r²SCAN run on Fe11Si5 (space group Pm-3m) finished: mean energy of a set of vacancies = 0.15 eV
r²SCAN run on UZnGe2 (space group P4/mmm) finished: mean energy of a set of vacancies = 1.37 eV
r²SCAN run on TiFe2Co5 (space group Pbam) finished: mean energy of a set of vacancies = 1.31 eV
r²SCAN run on Fe4Rh3 (space group C2/m) finished: mean energy of a set of vacancies = 1.66 eV
r²SCAN+rVV10 run on Y6MnBi2 (space group P-62m) finished: mean energy of a set of vacancies = 1.72 eV